Simulation summary

[PET-OMat-S (machine-learned potential)] Li3UO4 in I4/mmm: frequency of the lowest Γ-point optical mode (negative values denote imaginary frequencies) = 111.0 cm-1
[PET-OMat-S (machine-learned potential)] kotulskite (palladium monotelluride), -2.25% axial strain in the [0001] direction: frequency of the lowest Γ-point optical mode (negative values denote imaginary frequencies) = 62.64 cm-1
[PET-OMAD-S (machine-learned potential)] Cd8S6SeTe in R3m, +1% uniaxial strain along [0001]: frequency of the lowest Γ-point optical mode (negative values denote imaginary frequencies) = 17.95 cm-1
[MACE-MPA-0 (machine-learned potential)] GaZr2S4 in P2/m, no. 10: frequency of the lowest Γ-point optical mode (negative values denote imaginary frequencies) = -52.03 cm-1
[PET-OMat-S (machine-learned potential)] β1-Cu3Al in Fm-3m, -0.75% uniaxial strain along [111]: frequency of the lowest Γ-point optical mode (negative values denote imaginary frequencies) = 154.8 cm-1
[HSE] SnAu2BaTe2Se2 in C2, no. 5: frequency of the lowest Γ-point optical mode (negative values denote imaginary frequencies) = 27.16 cm-1
[GGA-PBEsol] Ti2YN3 in P-3m1, no. 164: frequency of the lowest Γ-point optical mode (negative values denote imaginary frequencies) = 164.3 cm-1, ρab (phonon-limited, 300 K) = 24.05 uOhm cm, c-axis ρe-ph at 300 K = 24.84 uOhm cm, electron-phonon coupling parameter = 0.604, electron mean free path at 300 K = 5.234 nm
[PET-OMAD-S (machine-learned potential)] AlIn2BAs4 in Amm2, no. 38: frequency of the lowest Γ-point optical mode (negative values denote imaginary frequencies) = 42.14 cm-1